monoclinic CsCu2VBr8 (C2/m) by hybrid DFT (HSE06) -> computed band-gap energy 0.72 eV
monoclinic Na2ZnPtO4 (P2/m) by hybrid DFT (HSE06) -> computed band-gap energy 2.61 eV